Task: estimate the r2SCAN+rVV10 result for InGeS3 [C2/m, no. 12].
Answer: conduction-band mass along the layers 0.27 m₀, electron effective mass mn* (density of states) 0.67 m₀, 300 K effective density of conduction-band states NC 1.4e+19 cm⁻³, energy separation between the two lowest conduction bands 0.36 eV, hole effective mass mp* 1.2 m₀ and in-plane hole effective mass 0.94 m₀

Task: estimate the r²SCAN result for Ba2Mn3As2O2 [I4/mmm].
Answer: phonon contribution to the Helmholtz free energy (T = 50 K) 33 meV per atom, phonon contribution to the Helmholtz free energy (T = 100 K) 29 meV per atom, phonon contribution to the Helmholtz free energy (T = 200 K) 11 meV per atom, phonon contribution to the Helmholtz free energy (T = 298 K) -18 meV per atom, phonon contribution to the Helmholtz free energy (T = 600 K) -150 meV per atom and phonon contribution to the Helmholtz free energy (T = 1000 K) -383 meV per atom

Q: What does r2SCAN+SOC give for holes in Ba2ZnBiP [P21/m] (remark: The undoped crystal's own electrons and holes change the coefficient by 10 μV/K or more up to 10¹⁸ per cm³ at 600 K and up to 10¹⁹ at 900 K, and the second set's often at heavier doping and lower temperature too. Those values hang on the gap, and on giving electrons and holes the same relaxation time. r2SCAN usually makes a gap too narrow. HSE06 gives these bands a gap of 0.64 eV)?
A: The Seebeck coefficient S at T = 600 K and doping concentration 1e+18 cm⁻³ is 300 uV/K, the Seebeck coefficient S at T = 600 K and doping concentration 1e+19 cm⁻³ is 264 uV/K and the Seebeck coefficient S at T = 600 K and doping concentration 1e+20 cm⁻³ is 114 uV/K.

Task: estimate the r²SCAN result for In2GaP3 [I-4m2].
Answer: softest optical mode frequency at q = 0 (negative if unstable) 66.94 1/cm, directionally averaged lattice thermal conductivity κL at 300 K 44.48 W/(m K), in-plane (⊥ c) lattice thermal conductivity at 300 K 48.40 W/(m K) and isotopically pure lattice thermal conductivity κ_pure at 300 K, averaged over x, y and z 45.54 W/(m K)

Task: estimate the HSE06+SOC result for In2TeSe2 [C2/m, no. 12].
Answer: Seebeck coefficient at zero doping and T = 600 K -341 uV/K and Seebeck coefficient at zero doping and T = 900 K -237 uV/K

Task: estimate the HSE result for Rb4NiSbCl12 [Cmmm].
Answer: calculated band gap 1.2 eV

Q: What does rSCAN give for Ca2GeAs2 [Cmc21, no. 36] (lattice fixed to that of Ca2GeP2)?
A: The calculated minimum direct energy gap is 0.793 eV.

Q: What does GGA-PBEsol give for GaAlP2 [P-4m2] (at 6 GPa)?
A: The softest optical mode frequency at q = 0 (negative if unstable) is 101.7 1/cm, the directionally averaged lattice thermal conductivity κL at 300 K is 49.88 W/(m K), the in-plane (⊥ c) lattice thermal conductivity at 300 K is 51.95 W/(m K), the c-axis κ_lat at 300 K is 45.75 W/(m K) and the isotopically pure lattice thermal conductivity κ_pure at 300 K, averaged over x, y and z is 51.00 W/(m K).